Calculated properties

| formula | symmetry | functional | result |
|---|---|---|---|
| trigonal Ti$_{2}$Hf$_{3}$SSe$_{9}$ | P3m1, no. 156 | vdW-DF2 | cell volume V 397.4 Å³; number of formula units Z 1; volume per atom 26.49 Å³ |
| tetragonal Pd$_{2}$Mo$_{3}$ | I4/mmm, no. 139 | rMS-RPBEl | cell volume V (Z = 2) 150.8 Å³ |
| RbLiSnCl6 | P312 | GGA-PBEsol | cell volume V 265.8 Å³; number of atoms in the cell 9 |
| trigonal TiScSe$_{2}$ | P-3m1, no. 164 | r2SCAN meta-GGA | cell volume V 79.08 Å³; number of formula units Z 1 |
| tetragonal ZnCuYLa | P4mm, no. 99 | r2SCAN meta-GGA | cell volume V (4 atoms) 93.72 Å³ |
| Ca2ThTeS3 | Amm2 | r2SCAN meta-GGA | cell volume V (14 atoms) 406.7 Å³ |
| tetragonal CeCoIn5 | P4/mmm | r2SCAN+rVV10 | cell volume V (Z = 1) 158.1 Å³; volume per atom 22.58 Å³ |
| monoclinic HfAu$_{2}$S$_{3}$ | Cc, no. 9 | PET-OMat-S (machine-learned potential) | cell volume V 703.0 Å³; number of formula units Z 4; volume per atom 29.29 Å³ |
| trigonal Hf$_{6}$CN$_{5}$ | P-3m1, no. 164 | GGA-PBEsol | cell volume V 137.7 Å³; number of atoms in the cell 12 |
| tetragonal CaLi$_{2}$GeSe$_{4}$ | I-4, no. 82 | HSEsol | cell volume V 417.9 Å³; number of formula units Z 2 |
| rhombohedral TlHf$_{3}$ | R3m, no. 160 | r2SCAN meta-GGA | cell volume V (hexagonal axes, 12 atoms) 272.6 Å³ |
| monoclinic Sn$_{2}$Ni$_{3}$Cu$_{2}$ | Cm, no. 8 | r2SCAN meta-GGA | cell volume V (Z = 2) 211.0 Å³ |
| Ba3S2Te | P-3m1 | PBEsol+D3(BJ) | cell volume V 202.6 Å³; number of atoms in the cell 6 |
| chalcopyrite AlAgTe$_{2}$ | - | HSE06 hybrid DFT | cell volume V (16 atoms) 492.8 Å³ |
| monoclinic GeSeS | C2/c, no. 15 | r2SCAN+D4 | cell volume V 1256 Å³; number of formula units Z 16 |
| trigonal MgLa$_{6}$Ge$_{2}$Se$_{14}$ | P3, no. 143 | r2SCAN+rVV10 | cell volume V 610.4 Å³; number of atoms in the cell 23 |